Calculations on BaNiHfS3 (space group P2_1/m, no. 11) with r²SCAN yield an absolute value of the nuclear quadrupole coupling constant of nickel of 6.47 MHz, a highest Ni NQR frequency of 3.44 MHz, an electric field gradient Vzz at Hf of -10.6 ×10²¹ V/m², an EFG asymmetry parameter η at the Hf site of 0.84, an absolute value of the nuclear quadrupole coupling constant of hafnium of 865 MHz and a highest Hf NQR frequency of 171 MHz. Calculations on LiTlTcCl6 (space group P-31c, no. 163) with r2SCAN+rVV10 yield an absolute value of the nuclear quadrupole coupling constant of chlorine of 29.5 MHz and a highest Cl NQR frequency of 14.9 MHz. Calculations on BaPuTi2O6 (space group P4/mmm) with r2SCAN+U yield an absolute value of the nuclear quadrupole coupling constant of titanium of 6.41 MHz and a highest Ti NQR frequency of 1.37 MHz. With r2SCAN+rVV10, we obtain for MgSbO2Br (space group P2_1/m, no. 11) an absolute value of the nuclear quadrupole coupling constant of antimony of 380 MHz, a highest Sb NQR frequency of 113 MHz, an electric field gradient Vzz at Br of 13.9 ×10²¹ V/m², an EFG asymmetry parameter η at the Br site of 0.05, an absolute value of the nuclear quadrupole coupling constant of bromine of 104 MHz and a highest Br NQR frequency of 52.0 MHz. Calculations on Ti6VSb2 (space group P-62m) with r²SCAN yield an absolute value of the nuclear quadrupole coupling constant of antimony of 76.5 MHz and a highest Sb NQR frequency of 23.0 MHz. Calculations on Ce2SbS5Br (space group P2_1/c, no. 14) with r²SCAN yield an absolute value of the nuclear quadrupole coupling constant of bromine of 18.6 MHz and a highest Br NQR frequency of 9.64 MHz. Calculations on PrCo2B2C (space group I4/mmm, no. 139) with r²SCAN yield an absolute value of the nuclear quadrupole coupling constant of boron of 1.06 MHz, a highest B NQR frequency of 0.531 MHz, an electric field gradient Vzz at C of -1.96 ×10²¹ V/m² and an EFG asymmetry parameter η at the C site of 0.00. With r²SCAN, we obtain for TaNiP (space group Pnma) an absolute value of the nuclear quadrupole coupling constant of nickel of 6.51 MHz, a highest Ni NQR frequency of 3.36 MHz, an electric field gradient Vzz at P of 2.75 ×10²¹ V/m² and an EFG asymmetry parameter η at the P site of 0.02. With r²SCAN, we obtain for Y2AgIn2 (space group P4/mbm, no. 127) an absolute value of the nuclear quadrupole coupling constant of indium of 270 MHz and a highest In NQR frequency of 44.9 MHz. With r2SCAN+rVV10, we obtain for C10H11BrN3O3Re (space group P-1, no. 2) an absolute value of the nuclear quadrupole coupling constant of bromine of 198 MHz and a highest Br NQR frequency of 100 MHz. With r2SCAN+rVV10, we obtain for TaNi2Te2S (space group P2_1/m, no. 11) an absolute value of the nuclear quadrupole coupling constant of sulfur of 13.7 MHz and a highest S NQR frequency of 7.03 MHz. Calculations on EuAl2Se4 (space group Cccm, no. 66) with r2SCAN+rVV10 yield an absolute value of the nuclear quadrupole coupling constant of aluminum of 3.11 MHz and a highest Al NQR frequency of 0.915 MHz. Calculations on BaCu2As2 (space group I4/mmm, no. 139) with r²SCAN yield an absolute value of the nuclear quadrupole coupling constant of copper of 3.39 MHz, a highest Cu NQR frequency of 1.69 MHz, an electric field gradient Vzz at As of 7.69 ×10²¹ V/m², an EFG asymmetry parameter η at the As site of 0.00, an absolute value of the nuclear quadrupole coupling constant of arsenic of 57.8 MHz and a highest As NQR frequency of 28.9 MHz.